{"formula": "La2Ru3Ge5", "sg": "Ibam", "case": "n-type conduction", "xc": "r2SCAN + SOC", "remark": "The undoped crystal's own electrons and holes change the coefficient by 10 μV/K or more up to 10²¹ per cm³ at 300 K, up to 10²¹ at 600 K and up to 10²¹ at 900 K, and the second set's often at heavier doping and lower temperature too. Those values, of which some even have their sign reversed, hang on the overlap, and on giving electrons and holes the same relaxation time. HSE06 gives these bands no gap", "thermopower S with 1e+18 carriers/cm³ at 300 K [uV/K]": 21, "thermopower S with 1e+19 carriers/cm³ at 300 K [uV/K]": 20, "thermopower S with 1e+20 carriers/cm³ at 300 K [uV/K]": 11, "thermopower S with 1e+21 carriers/cm³ at 300 K [uV/K]": -33}
{"formula": "TiPtNiZn", "sg": "I-4m2", "case": "-2.25% uniaxial strain along [100], other dimensions held", "xc": "SevenNet-0 (machine-learned potential)", "lowest zone-center optical phonon frequency (negative if imaginary) [1/cm]": 85.69}